Compound & Space group & Functional & Result \\
\hline
ZrCl & P-3m1 & rev-vdW-DF2 & net magnetic moment 0.0 μB/atom \\
hexagonal PtSn & - & DFT-r2SCAN & resistivity from phonons at 300 K (in the basal plane) 6.169 μΩ cm; resistivity from phonons at 300 K (along c) 14.09 μΩ cm; electron-phonon coupling constant λ 0.365; electrons' mean free path at 300 K 14.40 nm \\